Simulation summary

We ran r²SCAN on MoS$_{2}$ grown at 900 °C (anion share 0.1) with Nb at a doping level of 10^19 cm⁻³ (remark: an upper limit) and found that its base-10 logarithm of the compensating charge per cubic centimeter is 12.

When Cu2O, doped with 10^18 cm⁻³ N, grown at 910 °C with anion share 1 and 10^0 bar of hydrogen, annealed at 600 °C is calculated with r²SCAN (remark: hydrogen from H2 or its compound with the anion, whichever gives it the lower chemical potential), the base-10 logarithm of the compensating charge per cubic centimeter is 16.3 and the supersaturation (μ − μ$_{sat}$) is 0.285 eV.